Calculated properties

r2SCAN gives Zr₃Co₂Ru in P4/mmm a shear modulus of 73.5 GPa, a tensile modulus of 190 GPa, a ν of 0.29, a theoretical density of 8.11 g/cm3, an inverse volume compressibility of 152 GPa and a universal anisotropy index (5G_V/G_R + K_V/K_R − 6) of 0.14. HSE06 gives ScRu₂Bi in Fm3̄m a calculated band gap with SOC of 0.00 eV.